When Cu2Sc6O in P21/c is calculated with r2SCAN, the states at the Fermi level per eV per atom of its element (Sc 3d) is 0.16, the states at the Fermi level per eV per atom of its element (Cu 3d) is 0.024 and the states at the Fermi level per eV per atom of its element (O 2p) is 0.011.

We ran r2SCAN+rVV10 on C26H22Bi2Br6S4 in P-1 and found that its mean Bader charge (C) is -0.06 e, its mean Bader charge (Bi) is 1.49 e, its mean Bader charge (H) is 0.07 e, its mean Bader charge (S) is 0.08 e and its mean Bader charge (Br) is -0.55 e.

When a zinc vacancy neighboring a hafnium atom occupying an indium lattice site (VZn–HfIn) in IGZO in P2/m (ordered alloy structure) is calculated with HSE06 (remark: the host may rearrange around Hf_In–v_Zn(+2); a lower state of Hf_In–v_Zn(+2) may be missing; the host may rearrange around v_Zn(+1); a lower state of v_Zn(+1) may be missing), the binding energy (positive if they attract) (Hf_In(+1) + v_Zn(+1) → Hf_In–v_Zn(+2)) is -0.64 eV.

When interstitial Er in Er2HfS5 in Pnma (in the growth that favours it most) is calculated with r2SCAN with HSE06 band edges, the formation energy with Fermi level at valence band top (charge +3) is 0.88 eV.

We ran HSE06 on C12H16Cu3N16O2 in C2/m and found that its calculated least direct gap is 2.53 eV.

We ran HSE06 on HfMnTe4 in P2/m and found that its calculated band gap is 0.00 eV.

When monoclinic double perovskite NiSr2TeO6 is calculated with r2SCAN+U, the largest spin moment within a sphere is 1.71 μB.

When TiIr in Cmcm is calculated with r2SCAN, the plasma frequency is 2.15 eV, the rms Fermi velocity is 3.14 ×10⁵ m/s, the resistivity times mean free path is 34.9 ×10⁻¹⁶ Ω m², the lowest plasma frequency is 0.84 eV, the highest plasma frequency is 2.85 eV and the resistivity times mean free path along best axis is 19.6 ×10⁻¹⁶ Ω m².

When P-3m1 CaZn2P2 (0001) on a Fd-3m Si (111) substrate, lattice match 3 is calculated with r2SCAN+rVV10 with HSE06 band edges, the valence offset (film less substrate) is -0.122 eV and the conduction offset (film less substrate) is 0.259 eV.

When CuN2F2 in C2/m is calculated with r2SCAN+rVV10, the field gradient Vzz (Cu) is -18.8 ×10²¹ V/m², the field gradient's asymmetry (Cu) is 0.21, the quadrupole coupling size (Cu) is 100 MHz, the highest NQR line (Cu) is 50.4 MHz, the field gradient Vzz (N) is -11.4 ×10²¹ V/m² and the field gradient's asymmetry (N) is 0.01.

We ran r2SCAN on Ra2CaRuO6 in Fm-3m and found that its wavelength (dip in reflectance) is 480 nm and its reflectance (dip in reflectance) is 21 %.

We ran r2SCAN on the (11-20) surface of Pd3Co in R-3m (thickness t = 8.1 Å) and found that its density of states within about 0.2 eV of the Fermi level is 0.944 states/eV per atom, its spin polarisation near the Fermi level is -59.12 % and its largest spin moment on one atom is 2.246 μB.

We ran r2SCAN+rVV10 on GaEu3Na3Sb4 in P63mc and found that its sizes of spin moments (with spin-orbit coupling, Eu) is 6.86 μB and its net spin moment (with spin-orbit coupling) is 20.90 μB per formula unit.

We ran r2SCAN on Zn2NiTi3 in P4mm and found that its log moment slope with log volume is 14.0 and its hydrostatic bulk modulus is 133 GPa.

When Sr2Mn2P2N in C2/m is calculated with r2SCAN, the quadrupole coupling size (N) is 0.525 MHz and the highest NQR line (N) is 0.446 MHz.

We ran r2SCAN on CoCr6Mn2 in Immm (remark: doubtful) and found that its formation energy is 0.26 eV/atom.